First-principles data

compound, symmetry, functional, net magnetic moment [μB/formula unit]
ScPtCu2 intermetallic, I4/mmm, r2SCAN meta-GGA, 0.00